Computed values

| Crystal | Space group | Theory | Remark | Result |
|---|---|---|---|---|
| AlLaPd | P-6m2, hexagonal | DFT (PBEsol) | - | unit cell volume (Z = 1) 68.05 Å³ |
| N3Nb2Ti | P6_3/mmc, hexagonal | SCAN | - | volume of the conventional unit cell (12 atoms) 125.1 Å³ |
| AgO9P3 | C222_1, orthorhombic | r2SCAN meta-GGA | - | conventional cell volume 636.0 Å³; number of formula units Z 4 |
| γ-FeSi2 | - | r2SCAN meta-GGA | - | unit-cell volume 154.8 Å³; number of formula units Z 4 |
| InAlTe2 | Cm | r2SCAN+rVV10 | - | volume of the unit cell 501.4 Å³; number of formula units Z 4 |
| AsGa6P5 | P3m1, trigonal | GFN1-xTB (tight binding) | - | unit cell volume (Z = 1) 272.8 Å³ |
| Cu4RuTi3 | P4/mmm, tetragonal | DFT (PBEsol) | - | cell volume (8 atoms) 105.6 Å³ |
| BeHgGeSe4 | I-4 | HSE06 hybrid DFT | - | unit-cell volume 339.9 Å³; number of atoms in the cell 14 |
| MnSbSnSr | Cmcm, orthorhombic | MACE-MPA-0 (machine-learned potential) | doubtful: it relaxed to a cell whose proportions differ from the given one's by over 8% | cell volume V (16 atoms) 438.0 Å³ |
| AgS2Y | P-42_1m, tetragonal | DFT (PBEsol) | - | unit cell volume 167.5 Å³; number of atoms in the cell 8 |
| Se7TeW3Zr | P3m1, trigonal | r2SCAN+D3(BJ) | - | cell volume V 266.0 Å³; number of atoms in the cell 12; volume per atom 22.17 Å³ |
| Ag2CuZn | Imm2, orthorhombic | r2SCAN meta-GGA | - | unit cell volume (8 atoms) 119.2 Å³ |
| Bi2Sn2Te5 | P-3m1, trigonal | HSE06 hybrid DFT | - | conventional cell volume (9 atoms) 312.1 Å³ |
| quadruple perovskite Cu3HoMn4O12 | - | r2SCAN+U | - | cell volume V (Z = 2) 380.8 Å³ |
| IrAgCuGa | F-43m | r2SCAN meta-GGA | - | unit cell volume 225.6 Å³; number of formula units Z 4 |
| B2Mo | I4_1/amd, tetragonal | r2SCAN meta-GGA | - | volume of the conventional unit cell (Z = 4) 104.0 Å³; volume per atom 8.670 Å³ |
| InAl3P2Sb2 | P-4m2 | PET-OMat-S (machine-learned potential) | - | unit cell volume 213.3 Å³; number of formula units Z 1; volume per atom 26.67 Å³ |
| TiMo2Si3Ge3 | C2 | DFT (PBEsol) | - | cell volume 255.6 Å³; number of formula units Z 2; volume per atom 14.20 Å³ |
| In2GaAl3N3As3 | Cm | SevenNet-l3i5 (machine-learned potential) | - | cell volume V 446.0 Å³; number of atoms in the cell 24 |
| AlNaS4Si | I-4, tetragonal | HSEsol | - | unit cell volume 329.7 Å³; number of formula units Z 2 |
| ZnGa2 | P4/mmm | DFT (PBE) | - | unit-cell volume (3 atoms) 54.81 Å³; volume per atom 18.27 Å³ |
| Cd2Be3Te5 | I-4m2 | MACE-MPA-0 (machine-learned potential) | - | cell volume 556.8 Å³; number of atoms in the cell 20 |
| Cu2Sb2Sr | P4/nmm, tetragonal | r2SCAN meta-GGA | - | volume of the unit cell 224.6 Å³; number of formula units Z 2 |
| Cu2FP | P-4m2, tetragonal | SevenNet-0 (machine-learned potential) | - | cell volume V (4 atoms) 53.36 Å³ |